* VPt4Si5 in P3m1: PBEsol+DMFT electronic heat capacity coefficient γ 9.91 mJ/(mol K²)
* LiMnFeO4 in Imma: r²SCAN+U isochoric heat capacity (50 K) 8.4 J/(mol K), isochoric heat capacity (100 K) 33.6 J/(mol K), isochoric heat capacity (200 K) 92.4 J/(mol K), isochoric heat capacity (298 K) 126.7 J/(mol K), isochoric heat capacity (600 K) 160.3 J/(mol K), isochoric heat capacity (1000 K) 169.4 J/(mol K)
* tetragonal Cu3 Nb1 Ti4 in P4/mmm, No. 123: PBEsol+DMFT electronic heat capacity coefficient γ 51.944 mJ/(mol K²)
* orthorhombic Au1 Cs1 Hg1 in Pmma, No. 51: r2SCAN energy above hull 21 meV/atom, cohesive energy 1.83 eV/atom, states at Fermi level 0.28 per eV per atom, unenhanced Sommerfeld coefficient 2.01 mJ/(mol K²), density 7.86 g/cm³, formation energy with spin-orbit coupling -0.289 eV/atom
* normal spinel Mg2TiO4: r2SCAN isochoric heat capacity (50 K) 5.6 J/(mol K), isochoric heat capacity (100 K) 34.3 J/(mol K), isochoric heat capacity (200 K) 93.1 J/(mol K), isochoric heat capacity (298 K) 126.0 J/(mol K), isochoric heat capacity (600 K) 159.6 J/(mol K), isochoric heat capacity (1000 K) 168.7 J/(mol K); vs observed: heat capacity = 129 J/(mol K) (298 K)
* monoclinic Mo1 S4 V1 in Cm, No. 8: PBEsol+DMFT electronic heat capacity coefficient γ 7.338 mJ/(mol K²)
* orthorhombic Ni2 Sr3 Zn9 in Immm, No. 71: r2SCAN energy above hull 69 meV/atom, cohesive energy 2.19 eV/atom, states at Fermi level 0.50 per eV per atom, unenhanced Sommerfeld coefficient 16.5 mJ/(mol K²), density 5.93 g/cm³
* orthorhombic As1 Au5 Sr6 in Immm, No. 71: r2SCAN energy above hull 63 meV/atom, cohesive energy 3.43 eV/atom, states at Fermi level 0.48 per eV per atom, unenhanced Sommerfeld coefficient 13.7 mJ/(mol K²), density 7.92 g/cm³, formation energy with spin-orbit coupling -0.858 eV/atom
* YPd6Au2 in P42/mnm: r2SCAN energy above hull 0.0 meV/atom, cohesive energy 4.41 eV/atom, states at Fermi level 0.39 per eV per atom, unenhanced Sommerfeld coefficient 8.28 mJ/(mol K²), density 12.54 g/cm³, formation energy with spin-orbit coupling -0.466 eV/atom
* monoclinic C1 N3 Ti4 in P2/c, No. 13: r2SCAN energy above hull 0.0 meV/atom, cohesive energy 6.82 eV/atom, states at Fermi level 0.32 per eV per atom, unenhanced Sommerfeld coefficient 6.08 mJ/(mol K²), density 5.29 g/cm³
* rhombohedral Ag1 Co3 In2 Ni2 in R3m, No. 160: PBEsol+DMFT electronic heat capacity coefficient γ 126.24 mJ/(mol K²)
* rhombohedral Co4 Cu1 Ru2 in R3m, No. 160: PBEsol+DMFT electronic heat capacity coefficient γ 56.259 mJ/(mol K²)